Simulation summary

| compound | space group | case | theory | remark | result |
|---|---|---|---|---|---|
| SrHf(PO4)2 | C2/c, #15 | - | r2SCAN meta-GGA | - | optical permittivity ε_opt 2.83; ε_ionic 6.24; optical refractive index 1.68; birefringence magnitude 0.033; below-bandgap Fresnel reflectance 0.065; αe 15.1 Å³ per formula unit |
| Bi2NiSiS6 | P1 | - | r2SCAN+rVV10 | - | total magnetic moment per atom 0.00 μB/atom |
| ordered In1.5Al0.5O3 | P-6m2, #187 | - | DD-r2SCANH | - | calculated minimum direct band gap 4.067 eV |
| Ag2GaAlTe4 | I-4 | Tm on Ag's site, site 2a at 0 0 0, in the growth that favours it most | r2SCAN+rVV10 with HSE06 band edges | further charges may be stable | E_form at the VBM (q = +2) 0.86 eV; E_form at the VBM (q = +1) 2.02 eV; E_form at the VBM (q = 0) 3.45 eV |
| InAs/In0.25Al0.75As0.3125Sb0.6875 heterojunction, (001) orientation, at the in-plane lattice constant of InP | - | - | HSE06+SOC | - | conduction band offset (In0.25Al0.75As0.3125Sb0.6875 relative to InAs) 1.12 eV; valence band offset (InAs relative to In0.25Al0.75As0.3125Sb0.6875) -0.262 eV; calculated band gap of InAs 0.319 eV; calculated band gap of In0.25Al0.75As0.3125Sb0.6875 1.18 eV |
| CoIrBe2(100) | Fm-3m, #225 | - | r2SCAN meta-GGA | - | O adsorption energy (r2SCAN) -1.41 eV |
| Be2SnSiP4 | I-4, #82 | - | r2SCAN+SOC | - | 600 K thermoelectric power (TEP) without doping 58 μV/K; 900 K thermoelectric power (TEP) without doping 73 μV/K |
| MgIr6Ga5 | Cmmm | - | r2SCAN meta-GGA | - | ε1 at 633 nm 3.4; imaginary part of the dielectric function at 633 nm 17 |
| Ca2HfZrN4 | P2/m, #10 | - | r2SCAN+SOC | The undoped crystal's own electrons and holes change the coefficient by 10 μV/K or more up to 10¹⁸ per cm³ at 900 K, and the second set's often at heavier doping and lower temperature too. Those values hang on the gap, and on giving electrons and holes the same relaxation time. r2SCAN usually makes a gap too narrow. HSE06 gives these bands a gap of 1.37 eV | S (undoped, τ ∝ 1/DOS, 600 K) -201 μV/K; S (undoped, τ ∝ 1/DOS, 900 K) -210 μV/K |
| TiNb2Cu | P4mm, #99 | - | BEEF-vdW | - | density of states N(E) averaged over approximately EF ± 0.2 eV 0.971 states/eV per atom; mean Fermi speed 3.273 10⁵ m/s |
| PuH2 | Fm-3m | - | r2SCAN meta-GGA | - | largest sphere-integrated spin magnetic moment 4.41 Bohr magnetons |
| AgNb2F12 | P-1, #2 | - | r2SCAN+rVV10 | - | mean local plus induced spin moment per Ag atom 1 Bohr magnetons |
| SrRh2Ge2 | I4/mmm, #139 | - | r2SCAN meta-GGA | - | phonon cut-off frequency ν_max 258 1/cm; mean phonon frequency 164 1/cm; Debye temp. (from avg. phonon frequency) 315 K; width of the widest forbidden frequency range between phonon bands 42 1/cm; zero-point vibrational energy 30.6 meV atom⁻¹; constant-volume specific heat (Cv, 298 K) 0.268 J/(g K) |
| LaIr2GaGe | P4/nmm, #129 | - | r2SCAN meta-GGA | - | bulk resistivity times mean free path along the axis where the product is largest 20.9 ×10⁻¹⁶ Ω m² |
| Ca2SeH2 | I4/mmm, #139 | in the unit cell of Sr2SeH2 | r2SCAN meta-GGA | without LO-TO splitting | maximum zone-center phonon frequency (no LO-TO splitting) 899 1/cm |
| MgHfRhPt | F-43m, #216 | - | r2SCAN meta-GGA | - | plasma frequency 6.09 eV; rms band velocity at the Fermi level 6.27 ×10⁵ m/s; ρλ 8.81 ×10⁻¹⁶ Ω m² |
| NaAg2ICl8 | P2/m, #10 | - | HSE06 hybrid DFT | - | largest unsigned sphere-projected magnetic moment among silver sites 0.41 Bohr magnetons; largest unsigned sphere-projected magnetic moment among chlorine sites 0.26 Bohr magnetons |
| Sc3Ru2IrAl3(10-10) | P-62m, #189 | 5.9 Å thick layer | r2SCAN+SOC | - | γ_surf 1.78 J m⁻² |
| TiRhGa | P63/mmc, #194 | - | r2SCAN meta-GGA | - | ε1 at 633 nm -3.3; imaginary part of the dielectric function at 633 nm 22 |
| NbNi3 | Pm-3n | - | PET-OMat-S (machine-learned potential) | doubtful: the cell is unstable against strain in DFT | C11 380.7 GPa; C12 113.3 GPa; C44 -6.02 GPa |
| potassium pentachloronitrosylruthenate(II) (K2RuONCl5) | Pnma, #62 | - | r2SCAN meta-GGA | - | EFG Vzz (N) -2.91 ×10²¹ V/m²; EFG asymmetry (N) 0.02; magnitude of the N quadrupole coupling constant 1.44 MHz; highest-frequency N NQR line 1.09 MHz |
| strontium phosphate (Sr3(PO4)2) | P21/c, #14 | - | r2SCAN meta-GGA | - | energy separation between the two highest valence bands 0.00 eV |
| SnBi | I-4m2, #119 | - | r2SCAN+rVV10 | - | average Bader volume of Sn 28.6 Å3; average Bader volume of Bi 32.1 Å3 |
| PdNi2Al | P4/mmm, #123 | P = 5 GPa | PET-OMat-S (machine-learned potential) | - | lowest optical phonon frequency at Γ (imaginary shown as negative) 152.5 1/cm |
| BaSi(PO4)2 | C2/m | Al on Si's site | r2SCAN with HSE06 band edges | further charges may be stable | unpaired-spin count for q = 0 1; unpaired-spin count for q = -1 0.00 |
| Y2Rh3Ir2B4 | Fmmm, #69 | - | r2SCAN meta-GGA | - | elastic tensor component C44 84.1 GPa; elastic tensor component C55 98.3 GPa; elastic tensor component C66 95.2 GPa |
| NiPt8Au2 | C2/m, #12 | - | r2SCAN meta-GGA | - | modulus of the Ni atomic spin moment with SO coupling 1.18 Bohr magnetons; modulus of the Pt atomic spin moment with SO coupling 0.14 Bohr magnetons; net μ_spin (SOC) 2.22 μB per formula unit |
| Ni2IrPt | R-3m, #166 | - | r2SCAN meta-GGA | - | total magnetic moment per atom 0.00 μB/atom |
| Ce2N2Se(10-10) | P-3m1, #164 | terminated by half a layer of Se over CeN, from the bulk band edges | HSE06 hybrid DFT | - | surface electron affinity 3.80 eV |
| SrSn(AsO4)2 | C2/m, #12 | - | r2SCAN meta-GGA | - | E_hull 15 meV atom⁻¹; atomization energy per atom 4.70 eV atom⁻¹; crystal density 4.69 g/cm³; ΔEf with SOC -1.900 eV atom⁻¹ |
| Rb4PbNp3O12 | Im-3m | - | r2SCAN+U | - | E_hull 0.0 meV atom⁻¹; crystal density 7.26 g/cm³ |
| Ba2Zn2Al3 | C2/m, #12 | - | r2SCAN meta-GGA | - | calculated band-gap energy 0.00 eV |